DFT results

r²SCAN+U predicts that rhombohedral MgMn2F6 (R-3) has a compression modulus of 19 GPa.